Computed values

crystal	symmetry	method	result
TlLaBr4	C2/c	r2SCAN+rVV10 shifted to the HSE06 gap	n at 589 nm along the indicatrix axis 25° from the crystallographic c axis 1.87; refractive index at 589 nm for light polarized at 48° to a 1.92; refractive index for 589 nm light polarised parallel to the b-axis 1.96
CuAu-ordered copper indium ditelluride	-	r2SCAN+rVV10	specific heat capacity at constant volume cV (T = 298 K) 0.223 J/(g K)